DFT results

At the rVV10 level, SnPbGe$_{2}$Se$_{4}$ [Pm, monoclinic] shows a volume of the unit cell (8 atoms) of 219.9 Å³.
According to DFT (LDA), cubic CsO$_{4}$Cl has a volume of the conventional unit cell of 433.2 Å³ and a number of atoms in the cell of 24.
At the DFT (PBEsol) level, AuCuZnAl [F$\bar{4}$3m, cubic] shows a unit cell volume of 226.5 Å³, a number of formula units Z of 4 and a volume per atom of 14.16 Å³.
At the DFT (r2SCAN) level, Y$_{7}$Zr$_{8}$OsN$_{16}$ [P$\bar{1}$, triclinic] shows a conventional cell volume (32 atoms) of 412.2 Å³.
According to DFT (r2SCAN), Sc$_{3}$Pd$_{2}$Ru [P4/mmm, tetragonal] has a conventional cell volume of 103.7 Å³, a number of atoms in the cell of 6 and a volume per atom of 17.29 Å³.
According to DFT (r2SCAN), Ti$_{2}$MoB$_{2}$ [P4/mbm, tetragonal] has a unit cell volume (10 atoms) of 114.5 Å³.
According to DFT (r2SCAN), InFeCl$_{6}$ [P$\bar{1}$, triclinic] has a volume of the conventional unit cell of 184.9 Å³ and a number of atoms in the cell of 8.
According to PET-OMAD-S (machine-learned potential), Ge$_{3}$Si [Cm, monoclinic] has a unit cell volume of 527.0 Å³ and a number of formula units Z of 6.
At the PBEsol+D3(BJ) level, In$_{4}$NAs$_{3}$ [Amm2, orthorhombic] shows a volume of the conventional unit cell of 379.9 Å³ and a number of atoms in the cell of 16.
At the DFT (r2SCAN) level, Cs$_{2}$PdCl$_{6}$ [Fm$\bar{3}$m, cubic] shows a unit cell volume of 1098 Å³ and a number of formula units Z of 4.
According to DFT (PBEsol), HfZrNb$_{4}$Mo$_{2}$C$_{6}$ [Pm, monoclinic] has a volume of the conventional unit cell (14 atoms) of 171.9 Å³.
According to DFT (PBEsol), Ta$_{2}$VC$_{2}$ [R$\bar{3}$m, rhombohedral] has a unit cell volume (hexagonal axes, 15 atoms) of 175.1 Å³ and a volume per atom of 11.68 Å³.
According to DFT (PBEsol), Ba6MoW3O18 [R3] has a cell volume (hexagonal axes, 84 atoms) of 1215 Å³.
At the DFT (r2SCAN) level, Ho3Ni6Ga2 [Im-3m] shows a unit cell volume (Z = 4) of 679.8 Å³ and a volume per atom of 15.45 Å³.
At the DFT (r2SCAN) level, ZrSnO$_{4}$ [P2/c, monoclinic] shows a volume of the unit cell (12 atoms) of 146.8 Å³.
According to DFT (LDA), Mg$_{2}$ScSbO$_{6}$ [R3, rhombohedral] has a unit-cell volume (hexagonal axes) of 319.8 Å³ and a number of atoms in the cell of 30.
At the r²SCAN+rVV10 level, TlC4F [P1] shows a unit-cell volume (18 atoms) of 251.5 Å³ and a volume per atom of 13.97 Å³.
At the GFN1-xTB (tight binding) level, zincblende SiGe shows a volume of the unit cell of 185.1 Å³, a number of formula units Z of 4 and a volume per atom of 23.14 Å³.
According to DFT (PBEsol), Al$_{3}$InSnO$_{8}$ [Cm, monoclinic] has a unit cell volume (26 atoms) of 303.1 Å³.
According to SevenNet-l3i5 (machine-learned potential), BaTaPO$_{2}$ [P4/mmm, tetragonal] has a volume of the unit cell (5 atoms) of 85.86 Å³.
According to DFT (r2SCAN), Mg2PtHg [Fm-3m] has a unit cell volume of 279.8 Å³ and a number of formula units Z of 4.
According to DFT (r2SCAN), Y$_{4}$MnIn [C2/m, monoclinic] has a unit cell volume of 673.0 Å³ and a number of formula units Z of 4.
At the DFT (r2SCAN) level, Ca$_{5}$Al$_{5}$Si$_{3}$H$_{2}$ [R3m, rhombohedral] shows a volume of the unit cell (hexagonal axes, Z = 3) of 957.6 Å³.
According to PET-OMat-S (machine-learned potential), YSn$_{2}$ [I4$_{1}$/amd, tetragonal] has a unit-cell volume of 349.1 Å³ and a number of formula units Z of 4.